When the point defect N_Si in monoclinic NaSi in No. 15 (8f site at (0.06, 0.2, 0.69), most favorable growth conditions for the defect) is calculated with r2SCAN with HSE06 band edges, the formation energy with Fermi level in mid gap is 2.59 eV. When the point defect Hᵢ in hexagonal WMoSe₄ in No. 187 (at the chemical potential limit most favorable to the defect) is calculated with r2SCAN+rVV10 with HSE06 band edges (remark: further charges may be stable), the formation energy with Fermi level in mid gap is 1.61 eV. When the point defect Hᵢ in orthorhombic IrSbS in No. 61 (at the chemical potential limit most favorable to the defect) is calculated with r2SCAN with HSE06 band edges, the formation energy with Fermi level in mid gap is 1.69 eV. When Si on As's site in quartz-type BAsO4 in P3121 (in the growth that favours it most) is calculated with r2SCAN with HSE06 band edges (remark: further charges may be stable), the formation energy with Fermi level in mid gap is 0.64 eV. When F on O's site in LaSb5O12 in R-3m (site 18h at 0.12 0.88 0.13, in the growth that favours it most) is calculated with r2SCAN with HSE06 band edges, the formation energy with Fermi level in mid gap is 0.66 eV. When the point defect K_Ba in orthorhombic Ba₂MgBiSb in No. 36 (Wyckoff site 4a, (x, y, z) = (0, 0.2, 0.32), atomic chemical potentials minimizing the defect formation energy) is calculated with r2SCAN+rVV10 with HSE06 band edges, the formation energy with Fermi level in mid gap is 0.49 eV. When the point defect V_Na in triclinic K₅Na₃Mo₄O₁₆ in No. 1 (Wyckoff site 1a, (x, y, z) = (0.34, 0.67, 0.68), atomic chemical potentials minimizing the defect formation energy) is calculated with r2SCAN with HSE06 band edges, the formation energy with Fermi level in mid gap is 0.62 eV. When the point defect F_O in anorthite (CaAl₂Si₂O₈) in No. 2 (2i site at (0.01, 0.07, 0.33), under the growth conditions most favorable for the defect) is calculated with r2SCAN with HSE06 band edges, the formation energy with Fermi level in mid gap is 0.45 eV. We ran r2SCAN with HSE06 band edges on the point defect Asᵢ in trigonal SrZn₂As₂ in No. 164 (at the chemical potential limit most favorable to the defect) (remark: further charges may be stable) and found that its formation energy with Fermi level in mid gap is 3.15 eV. We ran r2SCAN with HSE06 band edges on the point defect V_Ga in tetragonal MgGa₂GeN₄ in No. 121 (at the chemical potential limit most favorable to the defect) and found that its formation energy with Fermi level in mid gap is 7.55 eV. When the point defect V_O in orthorhombic Ca₂GeO₄ in No. 62 (position 8d, fractional coordinates 0.16, 0.54, 0.28, growth limit with the lowest E_form for this defect) is calculated with r2SCAN with HSE06 band edges (remark: further charges may be stable), the formation energy with Fermi level in mid gap is 0.99 eV. We ran r2SCAN with HSE06 band edges on the point defect B_Si in orthorhombic Ba₃CaSi₂ in No. 72 (at the chemical potential limit most favorable to the defect) (remark: further charges may be stable) and found that its formation energy with Fermi level in mid gap is 2.20 eV. When interstitial Ti in Ba2TiS4 in Pnma (in the growth that favours it most) is calculated with r2SCAN+rVV10 with HSE06 band edges (remark: From another starting structure this defect rearranged the whole cell, so a lower form exists, its energies are upper limits, and its levels may be wrong), the formation energy with Fermi level in mid gap is 2.32 eV. When the point defect v_V in scheelite-type LuVO₄ in No. 88 (at the chemical potential limit most favorable to the defect) is calculated with r2SCAN with HSE06 band edges (remark: further charges may be stable), the formation energy with Fermi level in mid gap is 6.29 eV. We ran r2SCAN with HSE06 band edges on the point defect Ge_Ga in rhombohedral GaF₃ in No. 167 (at the chemical potential limit most favorable to the defect) and found that its formation energy with Fermi level in mid gap is -1.34 eV. We ran r2SCAN with HSE06 band edges on interstitial H in HfTi3O8 in P-1 (in the growth that favours it most) and found that its formation energy with Fermi level in mid gap is 0.25 eV. We ran r2SCAN+rVV10 with HSE06 band edges on the point defect V_S in I-Cu₂WS₄ in No. 121 (at the chemical potential limit most favorable to the defect) and found that its formation energy with Fermi level in mid gap is 3.01 eV. When the point defect V_Bi in monoclinic Bi₃SbSe₆ in No. 11 (2e (0.42, 0.25, 0.85), under optimal growth conditions for forming this defect) is calculated with r2SCAN+rVV10 with HSE06 band edges, the formation energy with Fermi level in mid gap is 0.92 eV. We ran r2SCAN with HSE06 band edges on Sn vacancy in SrSnTeO6 in P312 (in the growth that favours it most) and found that its formation energy with Fermi level in mid gap is 6.95 eV. We ran r2SCAN with HSE06 band edges on N on S's site in Zn2OS in I-42d (in the growth that favours it most) and found that its formation energy with Fermi level in mid gap is 2.00 eV. When O vacancy in C13H8AgF3N2O3S2 in P-1 (site 2i at 0.29 0.53 0.64, in equilibrium with the phases into which the crystal would decompose) is calculated with r2SCAN+rVV10 with HSE06 band edges, the formation energy with Fermi level in mid gap is 0.70 eV. We ran r2SCAN with HSE06 band edges on interstitial H in Cu2ZnSiSe2S2 in C2 (in the growth that favours it most) and found that its formation energy with Fermi level in mid gap is 1.85 eV. When the point defect Si_Al in monoclinic ScAl₇N₈ in No. 8 (Wyckoff position 4b at (0.25, 0.25, 0.5), most favourable chemical potential limit for the defect) is calculated with r2SCAN with HSE06 band edges (remark: further charges may be stable), the formation energy with Fermi level in mid gap is -0.55 eV. We ran r2SCAN with HSE06 band edges on the point defect Sb_Sn in kesterite Cu₂BeSnSe₄ (at the chemical potential limit most favorable to the defect) and found that its formation energy with Fermi level in mid gap is 0.84 eV. We ran r2SCAN with HSE06 band edges on the point defect Al_Be in tetragonal BeAl₂SiN₄ in No. 121 (at the chemical potential limit most favorable to the defect) and found that its formation energy with Fermi level in mid gap is -1.12 eV. When Ti on Ta's site in BiTa7O19 in P-6c2 (site 12l at 0.03 0.33 0.16, in the growth that favours it most) is calculated with r2SCAN with HSE06 band edges, the formation energy with Fermi level in mid gap is 0.46 eV. When interstitial Ga in chalcopyrite AgGaS2 in I-42d (in the growth that favours it most) is calculated with r2SCAN with HSE06 band edges (remark: further charges may be stable), the formation energy with Fermi level in mid gap is 2.36 eV. We ran r2SCAN+rVV10 with HSE06 band edges on the point defect S_Se in 3R-MoSeS in No. 160 (at the chemical potential limit most favorable to the defect) and found that its formation energy with Fermi level in mid gap is -0.05 eV. We ran r2SCAN with HSE06 band edges on the point defect Ga_Mg in monoclinic Ba₂MgGa₂P₄ in No. 12 (at the chemical potential limit most favorable to the defect) and found that its formation energy with Fermi level in mid gap is 0.64 eV. When the point defect Hᵢ in tetragonal HoAsO₄ in No. 141 (at the chemical potential limit most favorable to the defect) is calculated with r2SCAN with HSE06 band edges, the formation energy with Fermi level in mid gap is 0.86 eV. When the point defect Ca_K in tetragonal KIO₄ in No. 88 (at the chemical potentials of the host's decomposition phases) is calculated with r2SCAN with HSE06 band edges (remark: further charges may be stable), the formation energy with Fermi level in mid gap is 0.00 eV. We ran r2SCAN+rVV10 with HSE06 band edges on the point defect V_O in rhombohedral Bi₆TeO₁₂ in No. 148 (18f site at (0.04, 0.2, 0.39), most favorable growth conditions for the defect) (remark: further charges may be stable) and found that its formation energy with Fermi level in mid gap is 1.17 eV.